Calculated properties

Formula	Space group	System	Functional	Remark	Energy of defect formation with the Fermi level at the gap centre [eV]
orthorhombic ordered Hg0.25Zn0.75Se	Pmn2_1	Hg on the Zn site (Hg_Zn), 4b (0.25 0.34 0.49), allowed μi giving the lowest defect E_form	r2SCAN+rVV10 with HSE06 band edges	-	0.16
rhombohedral CuGeAsS	R3m	As-site C (C_As), in the growth limit that most favours this defect	r2SCAN with HSE06 band edges	-	2.24
rhombohedral ScSbSe3	R3m	Se-site N (N_Se), at (0, 0, 0.38) on Wyckoff site 3a, growth optimized to form this defect	r2SCAN+rVV10 with HSE06 band edges	-	1.52
cubic ZnRh2Se4	Fd-3m	vacancy on the Rh sublattice (V_Rh), in the growth limit that most favours this defect	r2SCAN with HSE06 band edges	-	2.04
rock-salt CdS	Fm-3m	F on S's site, in the growth that favours it most	r2SCAN with HSE06 band edges	-	-0.54
triclinic CuP10	P-1	P-site O (O_P), Wyckoff position 2i (0.25, 0.91, 0.55), at the chemical potential limit that most favours the defect	r2SCAN+rVV10 with HSE06 band edges	-	1.97
MgAgAs-type ScAuSn	-	Au-site Ba (Ba_Au), in the growth limit that most favours this defect	r2SCAN with HSE06 band edges	-	6.41
rhombohedral ZnInGaO4 (IGZO)	R3m	Zn-site Sn (Sn_Zn), in the growth limit that most favours this defect	r2SCAN with HSE06 band edges	further charges may be stable	-1.68
tetragonal GeS2 (germanium disulphide)	P4_2/nmc	vacancy on the Ge sublattice (V_Ge), in the growth limit that most favours this defect	r2SCAN+rVV10 with HSE06 band edges	-	2.05
rhombohedral germanium(II) telluride	-	Ge-site Mg (Mg_Ge), in the growth limit that most favours this defect	r2SCAN+rVV10 with HSE06 band edges	-	0.36
monoclinic ordered CuAlSe1.5S0.5	C2	Al on the Cu site (Al_Cu), in the growth limit that most favours this defect	r2SCAN with HSE06 band edges	-	1.80
cubic ordered GaAs0.875P0.125	F-43m	As on the P site (As_P), in the growth limit that most favours this defect	r2SCAN with HSE06 band edges	-	-0.09
La3AgSiSe7	P63	Al on Si's site, in the growth that favours it most	r2SCAN with HSE06 band edges	further charges may be stable	-0.36
rhombohedral CdAlAsSe	R3m	vacancy on the Al sublattice (V_Al), in the growth limit that most favours this defect	r2SCAN+rVV10 with HSE06 band edges	further charges may be stable	3.19
orthorhombic RbNa2BO3	Pmmn	Na-site Mg (Mg_Na), in the growth limit that most favours this defect	r2SCAN with HSE06 band edges	further charges may be stable	0.00
monoclinic SnTaO3	C2	vacancy on the O sublattice (V_O), Wyckoff 4c, x = 0.05, y = 0.33, z = 0.33, in the chemical potential limit that most favors the defect	r2SCAN with HSE06 band edges	-	0.24